First-principles data

K2VW3O12 (C2/m) / HSE06 / calculated least direct gap 2.39 eV / calculated band gap with spin-orbit coupling 2.33 eV
Mn2Fe3 (Fmmm), pressurized to 3 GPa / MEAM (force field) / lowest optical phonon at the zone centre (negative if imaginary) 60.80 cm⁻¹
Cs2Li2SiSe4 (P-1) / r2SCAN+rVV10 / field gradient Vzz (Si) -1.75 ×10²¹ V/m² / field gradient's asymmetry (Si) 0.52
Na2ScBr5 (Cmcm) / r2SCAN+rVV10 shifted to the HSE06 gap / refractive index at long wavelengths 1.77 / electronic permittivity 3.12 / refractive index at 589 nm 1.81 / birefringence at long wavelengths 0.054 / birefringence at 589 nm 0.061 / Abbe number 22
NaBr·2H2O (P2_1/c) / r2SCAN+rVV10 / isochoric specific heat at 298 K 0.897 J/(g K)
Cs3Bi3SnS8 (R-3m) / r2SCAN+rVV10 / calculated band gap 1.19 eV
MgGaAlSe4 (I-4) / r2SCAN+rVV10 / elastic constant (C16) 2.0 GPa
Ni2SnTe3 (P-3m1) / r2SCAN+rVV10 / states at the Fermi level 0.60 per eV per atom